DFT results

With r2SCAN+U, we obtain for brannerite-type manganese(II) metavanadate (C2/m, #12) (600 K) a single-grain lattice thermal conductivity κ_l (a axis, 100 nm grain) of 1.9 W m-1 K-1, an intragrain lattice thermal conductivity along b for a grain size of 100 nm of 3.7 W m-1 K-1 and a phonon thermal conductivity in the c direction inside one 100 nm grain of 1.9 W m-1 K-1.

With r2SCAN, we obtain for K3V5O14 (potassium pentavanadate) (P31m, #157) a B/G of 2.09, a longitudinal speed of sound of 4.87 km/s, a shear wave velocity of 2.63 km/s, a Debye-averaged speed of sound of 2.94 km/s, a characteristic Debye temperature Θ of 355 K and a theoretical minimum κ_L of 0.93 W m-1 K-1.

With B3PW91, we obtain for Be2LiNaAs2 (P-3m1, #164) a calculated bandgap energy of 2.5 eV.

Calculations on Al4RhNiY2 (Amm2, #38) with r2SCAN yield a real part of the dielectric constant at a wavelength of 633 nm of -1.3 and an imaginary part of the dielectric function at 633 nm of 17.

With r2SCAN+rVV10, we obtain for IrSr2P (Amm2, #38) a volume-normalised absorption cross-section of a small spherical particle in water over 400–700 nm of 16 μm²/μm³ and a volume-normalised absorption cross-section of a small spherical particle in water over 700–1350 nm of 4.8 μm²/μm³.

With r2SCAN, we obtain for iridarsenite (iridium diarsenide) (300 K) a κ_lat (a axis) of 28 W m-1 K-1, a phonon thermal conductivity along b of 31 W m-1 K-1 and a phonon thermal conductivity parallel to c of 31 W m-1 K-1.

Calculations on Hf3Zr3GeSi2 (P-62m) (on the lattice of Hf3Ti3GeSi2) with LDA yield an electronic DOS in a window of about ±0.2 eV centered on the Fermi energy of 0.832 states/eV per atom.

Calculations on a S_F center in cubic rubidium hexafluorotitanate(IV) (on 1 of 24 sublattice sites) with r2SCAN (remark: doubtful: the result may have an error that comes from the set-up or the analysis) yield a maximum local spin moment of 0.595 Bohr magnetons.

Calculations on Rb2HfCl2I4 (C2/m) (-1% uniaxial strain along [100]) with PBEsol yield a wavenumber of the lowest-lying optical phonon at the Brillouin zone centre (negative if imaginary) of 10.60 cm⁻¹.

Calculations on Rh2HoB2C (I4/mmm, #139) with r2SCAN yield a plasma frequency of 4.7 eV, an rms Fermi velocity of 0.56 ×10⁶ m/s, a DOS at E_F summed over both spin channels of 0.34 per eV per atom, an electron-phonon coupling strength of 0.41, a λ_tr of 0.43 and a phonon energy at 50% of the integrated transport EPC strength λ_tr of 19 meV.

With r2SCAN+U, we obtain for NbCr2MnO8 (Cmmm, #65) a conduction-band effective mass of 2.50 m0.

With r2SCAN, we obtain for GaRhNb (P-6m2, #187) a maximum ρλ over the transport axes of 15.4 ×10⁻¹⁶ Ω m².

Calculations on La6CO3N2 (C2/m, #12) with r2SCAN yield a plasma frequency of 4.09 eV, an rms Fermi velocity ⟨v_F²⟩^(1/2) of 6.96 ×10⁵ m/s, a ρ·λ of 20.9 ×10⁻¹⁶ Ω m², a minimum plasma frequency of 4.06 eV, a maximum plasma energy ħω_p of 4.13 eV and a figure of merit ρλ along the optimal transport axis of 20.5 ×10⁻¹⁶ Ω m².

With r2SCAN, we obtain for SnInAu2 (Pmmn, #59) an ε_2 at 3 eV excluding the intraband (Drude) term of 7.9 and an ε_2 at 5 eV excluding the intraband (Drude) term of 3.5.

With r2SCAN, we obtain for PaLuO4 (P4/mmm, #123) a principal EFG component V_zz at the O site of -0.90 ×10²¹ V/m², a (V_xx − V_yy)/V_zz at the O site of 0.90, a magnitude of the O quadrupole coupling constant of 0.557 MHz and a highest-frequency O NQR line of 0.150 MHz.

Calculations on SrV2P4O14 (P-1, #2) with r2SCAN+U yield a d ln μ/d ln V of the magnetic moment μ of 0.09 and a bulk modulus (K) of 64.7 GPa.

Calculations on holes in Al2BaGe2 (Pnma, #62) with r2SCAN + SOC (remark: The undoped crystal's own electrons and holes change the coefficient by 10 μV/K or more up to 10²⁰ per cm³ at 300 K, up to 10²⁰ at 600 K and up to 10²⁰ at 900 K, and the second set's often at heavier doping and lower temperature too. Those values, of which some even have their sign reversed, hang on the overlap, and on giving electrons and holes the same relaxation time. r2SCAN can close a real gap. HSE06 gives these bands no gap) yield a highest power factor normalised by the relaxation time at 300 K of 5.7 ×10¹⁰ W/(m K² s), a highest power factor normalised by the relaxation time at 600 K of 14 ×10¹⁰ W/(m K² s) and a highest power factor normalised by the relaxation time at 900 K of 23 ×10¹⁰ W/(m K² s).

With HSE06, we obtain for Tl2CeUO6 (Fm-3m) a calculated bandgap energy of 2.7 eV.

Calculations on vaesite (nickel disulphide) (double counting: fixed, bands: r2scan, kelvin: 600) with r2SCAN+DMFT at 600 K with a fixed double counting, paramagnetic yield a paramagnetic DMFT band gap of 0.0 eV. When NiS2 (pyrite, Pa-3) is measured, the band gap is 0.3 eV.

Calculations on BaMo3O10 (P21/c) with r2SCAN yield a band gap E_g neglecting spin-orbit coupling (r2SCAN) of 2.75 eV.

With r2SCAN+rVV10, we obtain for Al–Hf–O glass (23.9 at.% Al, 13.4 at.% Hf and 62.7 at.% O) (remark: a learned potential made the glass; this method failed its lab check; its conductivities tend to be low) a k_AF (T = 600 K) of 1.20 W m-1 K-1.

With PBEsol, we obtain for CdMgGe2P3As (P1, #1) (uniaxial ε_[010] = +4.5%, ε_⊥ = 0) (remark: without LO-TO splitting) an ω_max(Γ) of 350 cm⁻¹.

Calculations on CdIrBr6 (C2/m) with r2SCAN+rVV10 yield a calculated bandgap energy of 0.2 eV.

Calculations on PbSr2 (Pnma, #62) with r2SCAN + SOC (remark: The undoped crystal's own electrons and holes change the coefficient by 10 μV/K or more up to 10¹⁹ per cm³ at 600 K and up to 10²⁰ at 900 K, and the second set's often at heavier doping and lower temperature too. Those values, of which some even have their sign reversed, hang on the gap, and on giving electrons and holes the same relaxation time. r2SCAN usually makes a gap too narrow. HSE06 gives these bands a gap of 0.12 eV) yield a S_c (undoped, 900 K) of -313 uV/K.